Simulation summary

Ba₂AlPuS₅ (No. 36) by r2SCAN+rVV10 -> density of states effective mass for electrons 9.2 m_0, 300 K effective density of conduction-band states N_C 7e+20 cm^-3, energy of the next same-spin conduction band above the lowest conduction band 0.00 eV, separation between E_c↑ and E_c↓ 0.39 eV, valence-band hole effective mass 6.6 m_0, density-of-states mass m_d* for holes 5.1 m_0